Computed values

Q: What does r²SCAN give for Ti3SnH2 (space group P42/mmc)?
A: The unit cell volume is 151.8 Å³ and the number of formula units Z is 2.